Formula  Space group  Method  Remark  Magnetic moment [μB per formula unit]
Ge$_{3}$SiTe$_{4}$  R3m  r2SCAN+rVV10  -  0.00
Ti2SiO6  P42/mnm  DFT (r2SCAN)  -  0.00
Cs$_{3}$RbPb$_{2}$Ge$_{2}$  C2  DFT (r2SCAN)  -  0.00
CdGaAsO  R-3  r2SCAN+rVV10  -  0.00
NaAgAl$_{2}$O$_{4}$  Pc  DFT (r2SCAN)  -  0.00
NiNbSrLi2Na3As4  Pm  r2SCAN+rVV10  -  0.00
Zr$_{6}$MnAl$_{2}$  P$\bar{6}$2m  DFT (r2SCAN)  -  0.00
V2Co3Al  P4/mmm  DFT (r2SCAN)  another spin order may be lower  4.14
FeGa$_{2}$Sn  P$\bar{4}$  DFT (r2SCAN)  the magnetic order is undecided  2.43
Ni$_{2}$CuAl$_{3}$  P$\bar{3}$m1  DFT (r2SCAN)  -  0.00
LiScTi$_{2}$N$_{4}$  C2/m  hybrid DFT (HSE06)  -  0.00
BaInS2Cl  C222_1  r2SCAN+rVV10  -  0.00
Ti$_{3}$Nb$_{2}$Al  Cmmm  DFT (r2SCAN)  -  0.00
Sr$_{8}$NiSn  C2  DFT (r2SCAN)  -  0.00
W4O7  Fd-3m  r2SCAN+U  the magnetic order is undecided  0.00
CoZn  P-6m2  WC  -  1.24